When amorphous Hf74Ti14La12 oxide is calculated with r2SCAN+rVV10 (remark: a learned potential made the glass), the dens. is 8.30 g/cm^3. We ran r2SCAN+rVV10 on CuKS (No. 62) and found that its mass per unit volume is 2.61 g/cm^3, its E<sub>compound</sub> − E<sub>competing</sub> phases is 24 meV atom⁻¹ and its atomization energy per atom is 3.54 eV/atom. We ran r²SCAN on Hg<sub>3</sub>K<sub>5</sub>F<sub>12</sub> (No. 189) and found that its mass per unit volume is 4.83 g/cm^3. We ran r²SCAN on Ir<sub>3</sub>TiSc<sub>2</sub> (No. 65) (remark: elastically unstable) and found that its mass per unit volume is 12.3 g/cm^3. When Sc<sub>8</sub>C<sub>3</sub>S<sub>5</sub> (No. 166) is calculated with r²SCAN, the mass per unit volume is 3.64 g/cm^3, the E<sub>compound</sub> − E<sub>competing</sub> phases is 9 meV atom⁻¹, the atomization energy per atom is 6.08 eV/atom and the DOS(E<sub>F</sub>) is 0.22 per eV per atom. When lanthanum(III) selenate (La<sub>2</sub>(SeO<sub>4</sub>)<sub>3</sub>) (No. 167) is calculated with r²SCAN, the mass per unit volume is 3.13 g/cm^3. We ran PBEsol on AuFe<sub>2</sub>Sc<sub>3</sub> (No. 123) and found that its mass per unit volume is 7.754 g/cm^3, its ⟨d<sub>NN</sub>⟩ is 2.684 Å, its unit-cell edge length a is 3.149 Å, its unit cell dimension c is 9.579 Å and its first-shell ⟨d⟩ at the Sc site is 2.851 Å. When KMo2SbSe (P-6m2) is calculated with r2SCAN+rVV10, the mass per unit volume is 4.93 g/cm^3, the E<sub>compound</sub> − E<sub>competing</sub> phases is 85 meV atom⁻¹ and the atomization energy per atom is 4.15 eV/atom. We ran r²SCAN on VNiB3 (Cmcm) and found that its mass per unit volume is 6.02 g/cm^3, its E<sub>compound</sub> − E<sub>competing</sub> phases is -3 meV atom⁻¹, its atomization energy per atom is 6.15 eV/atom and its DOS(E<sub>F</sub>) is 0.37 per eV per atom. When Ba<sub>2</sub>O<sub>3</sub> (No. 12) is calculated with r²SCAN, the mass per unit volume is 5.69 g/cm^3 and the atomization energy per atom is 4.87 eV/atom. When SnCo<sub>2</sub>As (No. 14) is calculated with r2SCAN+rVV10, the mass per unit volume is 8.99 g/cm^3, the E<sub>compound</sub> − E<sub>competing</sub> phases is 3 meV atom⁻¹, the atomization energy per atom is 4.24 eV/atom and the DOS(E<sub>F</sub>) is 0.13 per eV per atom. We ran r²SCAN on TlNi8F24 (Pm-3) and found that its mass per unit volume is 4.79 g/cm^3, its E<sub>compound</sub> − E<sub>competing</sub> phases is 52 meV atom⁻¹, its atomization energy per atom is 3.82 eV/atom and its DOS(E<sub>F</sub>) is 0.21 per eV per atom. We ran r2SCAN+rVV10 on Cs5InTe4 (P-42m) and found that its mass per unit volume is 3.98 g/cm^3 and its atomization energy per atom is 2.52 eV/atom. We ran r2SCAN+rVV10 on amorphous Ta61Zr39 oxide (remark: a learned potential made the glass) and found that its dens. is 6.82 g/cm^3. When NiCuO<sub>3</sub> (No. 148) is calculated with r²SCAN, the mass per unit volume is 6.19 g/cm^3, the E<sub>compound</sub> − E<sub>competing</sub> phases is 23 meV atom⁻¹, the atomization energy per atom is 4.25 eV/atom and the DOS(E<sub>F</sub>) is 0.35 per eV per atom. We ran r2SCAN+rVV10 on Sn<sub>2</sub>InAgAs<sub>4</sub> (No. 82) and found that its mass per unit volume is 5.73 g/cm^3, its E<sub>compound</sub> − E<sub>competing</sub> phases is 22 meV atom⁻¹, its atomization energy per atom is 3.24 eV/atom and its DOS(E<sub>F</sub>) is 0.00 per eV per atom.